{"compound": "LiAt·H2O", "space_group": "Pmma, No. 51", "method": "r²SCAN+rVV10", "average electron effective mass [m0]": 0.27}
{"compound": "GaN channel with an a-Zn0.7Ti0.3O1.3 dielectric", "method": "r²SCAN with hybrid band edges", "remark": "a learned potential made the glass", "hole tunneling barrier [eV]": 0.767}
{"compound": "C14H14F2N2NiO10S2", "space_group": "P-1, No. 2", "method": "r²SCAN+rVV10 shifted to the HSE06 gap", "refractive index at 589 nm in a direction 22° from the b axis": 1.54, "principal refractive index at 589 nm (31° from a)": 1.85, "refractive index n for 589 nm light polarised at 24° to the c axis": 1.90}
{"compound": "R3m GeTe(11-20) on Ia-3 Y2O3(110)", "method": "r²SCAN+rVV10 with HSE06 band edges", "valence band lineup (film measured from the substrate) [eV]": 3.31, "conduction band lineup (film measured from the substrate) [eV]": -1.66}
{"compound": "LiInP2Se6", "space_group": "C2, No. 5", "method": "r²SCAN+rVV10", "mean atoms-in-molecules (AIM) basin volume for Li [Å^3]": 3.8, "mean atoms-in-molecules (AIM) basin volume for In [Å^3]": 17.1, "mean atoms-in-molecules (AIM) basin volume for P [Å^3]": 14.6, "mean atoms-in-molecules (AIM) basin volume for Se [Å^3]": 32.2}
{"compound": "Pt2MnGa", "space_group": "Fm-3m, No. 225", "method": "TPSS", "electronic density of states near the Fermi level (within about 0.2 eV) [states/eV per atom]": 0.501, "average vF [10⁵ m/s]": 6.378, "spin polarisation of the electronic states near the Fermi level [%]": -17.39, "maximum local spin moment [μB]": 3.784}
{"compound": "MgLa4Zn", "space_group": "P4/mmm, No. 123", "system": "Al at the Mg position, 1 out of 4", "method": "DFT (r2SCAN)", "electronic density of states near the Fermi level (within about 0.4 eV) [states/eV per atom]": 1.167}
{"compound": "MgSbO2F", "space_group": "P21/m", "system": "-2% uniaxial strain along [001]", "method": "rVV10", "total energy per atom referenced to zero strain [meV/atom]": 1.260, "stress along the uniaxial loading direction (positive for tension) [GPa]": -1.480}
{"compound": "CoCr2SeS3", "space_group": "Imm2", "method": "DFT (r2SCAN)", "magnetic moment [μB/atom]": 0.43}
{"compound": "CNCl", "space_group": "Pmmn", "method": "DFT (r2SCAN)", "incompressibility [GPa]": 7}
{"compound": "Hf2Pd4ZnAl", "space_group": "P-3m1", "method": "DFT (r2SCAN)", "total DOS at the Fermi energy calculated with SOC [per eV per atom]": 0.58}
{"compound": "BaBiO3", "space_group": "Pm-3m, No. 221", "method": "DFT (r2SCAN)", "elastic shear modulus [GPa]": 65, "Young modulus [GPa]": 165}
{"compound": "KPd2O3", "space_group": "R-3m, No. 166", "system": "temp. 600 K", "method": "DFT (r2SCAN)", "median phonon mean free path for heat conduction [nm]": 13, "median speed of heat-carrying phonons [km/s]": 2.8, "thermal-conductivity-weighted median phonon lifetime [ps]": 4.7}
{"compound": "Sc5O2", "space_group": "C2/m, No. 12", "method": "DFT-PBEsol", "magnetic moment [μB/atom]": 0.00}
{"compound": "Np2Rh3Ir3", "space_group": "Pmmm, No. 47", "method": "DFT (r2SCAN)", "resistivity–mean free path product along the worst axis [×10⁻¹⁶ Ω m²]": 13.5}
{"compound": "Hf2Nb3MoC4", "space_group": "P3m1", "method": "WC", "remark": "doubtful: the average over energy may be far from the value at the Fermi level itself, and can even change the other way", "electronic density of states near the Fermi level (within about 0.2 eV) [states/eV per atom]": 0.712}
{"compound": "AgSeO3", "space_group": "C2/m, No. 12", "method": "hybrid DFT (HSE06)", "calculated monolayer bandgap Eg [eV]": 1.59}
{"compound": "Mn2Co3Zn3", "space_group": "Pmmm, No. 47", "method": "DFT (r2SCAN)", "width of the energy range where the principal components of Re ε differ in sign [eV]": 0.00, "mean interband ε″ (800–2500 nm)": 32}
{"compound": "film of tetragonal Ta3B2 (111) on cubic BaSnO3 (110)", "method": "r²SCAN+rVV10 with HSE06 band edges", "remark": "this method failed a lab check: a barrier's change between two metals on one substrate", "barrier height ΦBn [eV]": -0.758, "barrier height ΦBp [eV]": 3.34}
{"compound": "CsCl-type SmRh (110) on a cubic SrO (100) substrate", "method": "r²SCAN+rVV10", "shortest distance across the interface [Å]": 2.39}
{"compound": "orthorhombic GeSe", "system": "gap: HSE06, wavelength: 589, thickness: 500", "method": "r²SCAN+D4 with independent particles and HSE06's gap, where absorption reaches 1 per μm", "remark": "0.53 eV above the gap", "optical absorption edge taken at α = 1 μm⁻¹ [eV]": 1.91}
{"compound": "B4 MgO", "method": "DFT (r2SCAN)", "effective hole mass parallel to the ab plane [m0]": 6.0, "hole eff. mass (c direction) [m0]": 0.69}
{"compound": "Pr4V5Si4O22", "space_group": "P-1, No. 2", "method": "r²SCAN+U", "elastic stiffness constant C44 [GPa]": 88.7, "elastic stiffness constant C55 [GPa]": 56.1, "elastic stiffness constant C66 [GPa]": 103, "elastic stiffness constant C14 [GPa]": 2.0, "elastic stiffness constant C15 [GPa]": 3.0, "elastic stiffness constant C16 [GPa]": 3.9}
{"compound": "SnGe3Te4", "space_group": "R3m, No. 160", "system": "interstitial Mg", "method": "a hydrogen-like model (on r²SCAN+rVV10's band mass)", "remark": "a hydrogen-like estimate", "acceptor ionisation energy (EA − EV) [eV]": 0.00, "deepest defect energy level (above the VBM or below the CBM, whichever is closer) [eV]": 0.00}